DFT results

PET-MAD-S 1.6 (machine-learned potential) run on GaZnMgAuCa in C2, No. 5 finished: θD from elastic constants = 210.1 K
the study of adsorption in HSE06+D4 (starting from r²SCAN's structures) run on CdAs2O6 (10-11) in P-31m, No. 162 finished: HSE06-D4 adsorption energy of H2O = -1.30 eV
DFT (r2SCAN) run on PbBiO2At in I4mm finished: conduction-band effective mass parallel to the ab plane = 0.21 m_0, electron effective mass along the c axis = 5.0 m_0
r²SCAN+SOC run on Fr4ICl3 in Cmmm finished: spin splitting ΔEVB = 0.00 meV, VB spin-splitting coefficient α = 0.00 eV Å, spin splitting ΔCB = 0.00 meV, coefficient α of the linear-in-k spin splitting in the conduction band = 0.00 eV Å
hybrid DFT (HSE06) run on AlGa3Zn2O8 in R-3m, No. 166 finished: calculated electronic band gap = 4.70 eV
DFT (r2SCAN) run on MoGaO4F in P4/nmm, No. 129 finished: electron density-of-states effective mass = 3.1 m_0, effective density of states in the conduction band at 300 K = 1.4e+20 per cm³, energy separation between the two lowest conduction bands = 0.50 eV, hole effective mass mh* = 2.4 m_0, m*_DOS,h = 2.4 m_0, VB effective density of states at 300 K = 9.3e+19 per cm³
DFT (r2SCAN) run on Y2Rh5As2 in P4/mmm finished: lightness in the CIE L*a*b* color space = 80, CIE a* = 5, b* (CIELAB color) = 2, C* value in CIELAB color space = 6
r²SCAN+SOC run on Si2PoSe3 in Cm, No. 8 finished: spin splitting ΔEVB = 87 meV, spin splitting ΔCB = 3 meV, coefficient α of the linear-in-k spin splitting in the conduction band = 0.12 eV Å